First-principles data

When the (001) surface of Al4SiC4 in Pnma is calculated with DFT-r2SCAN, the E_surf is 1.9 J/m^2. We ran DFT-HSE06 on the Al₂Rh₂Ca (1 0 0) surface in No. 127 (7.4 Å film) (remark: doubtful: it includes the strain energy of another functional's geometry) and found that its E_surf is 1.9 J/m^2. When the In₅Lu₅Te₈Se₂ (0001) surface in No. 166 is calculated with DFT-r2SCAN, the E_surf is 0.1 J/m^2. When the (10-1) surface of Ba2SiSe4 in P21/m (ending in Ba over Se) is calculated with r2SCAN+rVV10, the E_surf is 0.4 J/m^2. We ran DFT-r2SCAN on the ordered CoGa₀.₂Al₀.₈ (1 1 0) surface in No. 123 (8.0 Å film) and found that its E_surf is 2.3 J/m^2. We ran DFT-r2SCAN on the ordered Ga₀.₅Al₀.₅P (1 1 -1) surface in No. 8 and found that its E_surf is 0.8 J/m^2. We ran r2SCAN+rVV10 on the ordered Mg₀.₅Cd₀.₅I₂ (1 1 0) surface in No. 82 and found that its E_surf is 0.3 J/m^2. When the BiWNb₆ (2 1 0) surface in No. 200 is calculated with DFT-r2SCAN, the E_surf is 2.2 J/m^2. When the Ag₂Ca₃F₈ (1 0 0) surface in No. 10 (20.0 Å film) is calculated with DFT-PBEsol, the E_surf is 0.3 J/m^2. We ran DFT-r2SCAN on the Al₄SiO₈ (2 0 -1) surface in No. 12 and found that its E_surf is 1.2 J/m^2. When the (20-3) surface of Sc3TaO7 in Cm is calculated with DFT-r2SCAN, the E_surf is 1.1 J/m^2. We ran DFT-r2SCAN on the spinel Zr₂CuS₄ (1 0 0) surface and found that its E_surf is 0.7 J/m^2. When the Al₂AgF₇ (-1 1 1) surface in No. 2 is calculated with DFT-r2SCAN (remark: perhaps lowered by a distortion), the E_surf is 0.6 J/m^2. We ran DFT-r2SCAN on the Pt₄Si (0001) surface in No. 166 and found that its E_surf is 1.0 J/m^2. We ran DFT-r2SCAN on the SnCuTb₃S₇ (10-10) surface in No. 173 and found that its E_surf is 0.6 J/m^2. When the (111) surface of Sr2Rh4PtB4 in Fmmm (ending in half a plane of Rh over Sr) is calculated with DFT-r2SCAN, the E_surf is 1.7 J/m^2.